r2SCAN + spin-orbit coupling gives Cr2Rh5Ir (Amm2, #38) an orbital moments (spins along b, Ir) of -0.001 μB.